When LaBa2SbO6 in #12 is calculated with PBEsol (remark: doubtful: it includes the strain energy of another functional's geometry), the relative energy vs. the R-3 polymorph is -0.06 meV/atom.